With DFT-PBEsol, we obtain for Sr₂ZnSeO₆ [Fm-3m] a Poisson's ratio (Hill average) of 0.270, a longitudinal speed of sound in a polycrystal of 6.441 km/s, a transverse speed of sound in a polycrystal of 3.617 km/s and an elastic Debye temperature of 530.9 K.